Calculated properties

crystal	symmetry	functional	energy relative to the I41md order [meV/atom]
orthorhombic ZrSnO$_4$	Pmm2	HSE	-11.89